Calculated properties

| Crystal | Symmetry | Method | Remark | Result |
|---|---|---|---|---|
| tetragonal AlAu4Y5 | P4/mmm, tetragonal | r²SCAN | - | cell volume V 231.8 Å³; number of formula units Z 1 |
| rhombohedral tetraarsenic trisulfide (As4S3) | R-3m, rhombohedral | r²SCAN+rVV10 | - | cell volume V (hexagonal axes, 21 atoms) 451.4 Å³ |
| AuSbO4 | Cmmm | r²SCAN+rVV10 | - | cell volume V (12 atoms) 165.0 Å³ |
| tetragonal BaCoLa2O5 | I4/mcm, tetragonal | r²SCAN | - | cell volume V (36 atoms) 551.9 Å³ |
| pilsenite (Bi4Te3) | R-3m | PET-OMat-S (machine-learned potential) | - | cell volume V (hexagonal axes) 749.2 Å³; number of atoms in the cell 21 |
| orthorhombic Co4Dy3Sn4 | Immm, orthorhombic | GGA-PBE | - | cell volume V (22 atoms) 441.5 Å³; volume per atom 20.07 Å³ |
| trigonal AgCuNi8Sn2 | P3m1, trigonal | r²SCAN+rVV10 | - | cell volume V 149.0 Å³; number of formula units Z 1 |
| alpha-wolfram | - | AM05 | - | cell volume V (2 atoms) 31.30 Å³ |
| triclinic ordered Al0.5In0.5P0.5As0.25Sb0.25 | P1, triclinic | PET-OMat-S (machine-learned potential) | - | cell volume V (8 atoms) 209.9 Å³; volume per atom 26.24 Å³ |
| monoclinic Cu3Li4Mn3O16Sn2 | C2/m, monoclinic | r²SCAN | - | cell volume V (56 atoms) 585.2 Å³ |
| rhombohedral cesium hexafluoroiodate(V) (CsIF6) | R-3m, rhombohedral | AM05 | - | cell volume V (hexagonal axes, 24 atoms) 506.2 Å³ |
| monoclinic AgLi2NbO12Si4 | P2_1, monoclinic | r²SCAN | - | cell volume V (40 atoms) 455.2 Å³; volume per atom 11.38 Å³ |
| pseudobrookite O5Sc2Ti | - | r²SCAN+U | - | cell volume V 400.3 Å³; number of formula units Z 4 |
| NiMn2S4 | Fd-3m | r²SCAN | - | cell volume V 943.6 Å³; number of atoms in the cell 56; volume per atom 16.85 Å³ |
| monoclinic FeS4Ti2 | C2/m, monoclinic | SevenNet-0 (machine-learned potential) | - | cell volume V 220.0 Å³; number of formula units Z 2 |
| rhombohedral HfNa2O6Te | R-3, rhombohedral | GGA-PBEsol | - | cell volume V (hexagonal axes, 30 atoms) 357.9 Å³ |
| monoclinic As3In5Se3 | Cm, monoclinic | r²SCAN+rVV10 | - | cell volume V (22 atoms) 634.3 Å³; volume per atom 28.83 Å³ |
| BaLaSi | P4/nmm | GGA-PBE | - | cell volume V (6 atoms) 206.0 Å³ |
| cadmium metagermanate ilmenite | - | HSE | - | cell volume V (hexagonal axes) 339.3 Å³; number of formula units Z 6; volume per atom 11.31 Å³ |
| tetragonal F6FeGaTl | P4_2nm, tetragonal | PBE+U | - | cell volume V (Z = 2) 275.8 Å³; volume per atom 15.32 Å³ |
| Ta2GaC MAX phase | P63/mmc | SG4 | - | cell volume V 112.0 Å³; number of formula units Z 2 |
| tetragonal Dy3S4Sc | P4/mmm, tetragonal | r²SCAN | - | cell volume V 161.7 Å³; number of atoms in the cell 8; volume per atom 20.21 Å³ |
| Mo2CoS4 | C2/m | MACE-MPA-0 (machine-learned potential) | - | cell volume V 214.2 Å³; number of formula units Z 2 |
| rhombohedral HgP2Rb4 | R-3m, rhombohedral | r²SCAN | - | cell volume V (hexagonal axes) 845.2 Å³; number of atoms in the cell 21 |
| AlB2-type magnesium diboride | - | WC | - | cell volume V (3 atoms) 29.10 Å³ |
| rhombohedral La3NpS8Tl4 | R-3m, rhombohedral | r²SCAN+rVV10 | - | cell volume V (hexagonal axes, Z = 3) 1364 Å³ |
| tetragonal As4B2GaIn | P4/mmm, tetragonal | PET-OMAD-S (machine-learned potential) | - | cell volume V 135.8 Å³; number of formula units Z 1 |
| triclinic CuGd3O6 | P-1, triclinic | r²SCAN+U | - | cell volume V (10 atoms) 133.7 Å³ |
| MoCo4Pt | F-43m | r²SCAN | doubtful | cell volume V (24 atoms) 294.4 Å³ |
| tetragonal Mo3Ta5 | P4/mmm, tetragonal | EAM (force field) | - | cell volume V 136.3 Å³; number of formula units Z 1; volume per atom 17.04 Å³ |
| rhombohedral O2SrTl2 | R-3m, rhombohedral | vdW-DF-cx | - | cell volume V (hexagonal axes) 311.3 Å³; number of atoms in the cell 15; volume per atom 20.75 Å³ |
| hexagonal B6GaHf2 | P6/mmm, hexagonal | LDA+SOC | - | cell volume V (9 atoms) 84.64 Å³ |